DFT results

r²SCAN predicts that Sr₂Ir₃ZnSi₄ (P4̄m2) (remark: metallic, and in good metals electrons carry most of the heat) has a bulk/shear modulus ratio of 3.14, a compressional wave velocity of 4.63 km s⁻¹, a shear wave velocity of 2.19 km s⁻¹, a Debye-averaged speed of sound of 2.46 km s⁻¹, a T_Debye of 281 K and a κ_ph,min of 0.73 W/(m K).